ScSeBr (Pmmn) / r²SCAN+rVV10 / average net Bader charge per Sc atom: 1.84 e / average net Bader charge per Se atom: -1.19 e / average net Bader charge per Br atom: -0.66 e
NASICON-type Na4Zr2Si3O12 / DFT-r2SCAN / average net Bader charge per Na atom: 0.90 e / average net Bader charge per Zr atom: 2.75 e / average net Bader charge per Si atom: 3.32 e / average net Bader charge per O atom: -1.59 e
ytterbium iron garnet (Yb3Fe5O12) / r²SCAN+U / average net Bader charge per Yb atom: 2.18 e / average net Bader charge per Fe atom: 1.84 e / average net Bader charge per O atom: -1.31 e
RbV2Br8 (P-1) / r²SCAN+U+rVV10 / average net Bader charge per Rb atom: 0.87 e / average net Bader charge per V atom: 1.63 e / average net Bader charge per Br atom: -0.52 e
KNaMnSe3 (P-1) / r²SCAN+rVV10 / average net Bader charge per K atom: 0.81 e / average net Bader charge per Na atom: 0.85 e / average net Bader charge per Mn atom: 1.11 e / average net Bader charge per Se atom: -0.92 e
SrAu2Ga2 (I4/mmm) / DFT-r2SCAN / average net Bader charge per Sr atom: 1.45 e / average net Bader charge per Au atom: -0.90 e / average net Bader charge per Ga atom: 0.18 e
Mg2TiPd3 (Cmmm) / DFT-r2SCAN / average net Bader charge per Mg atom: 1.58 e / average net Bader charge per Ti atom: 1.52 e / average net Bader charge per Pd atom: -1.56 e
Ca10Ge6F (I-42m) / DFT-r2SCAN / average net Bader charge per Ca atom: 1.35 e / average net Bader charge per Ge atom: -2.09 e / average net Bader charge per F atom: -0.92 e